First-principles data

HfAl2O5 (space group Cmcm, #63) / HSEsol / calculated band gap: 6.81 eV
Au3TaTe4 (space group P-43m) / DFT (LDA) / bulk modulus: 34 GPa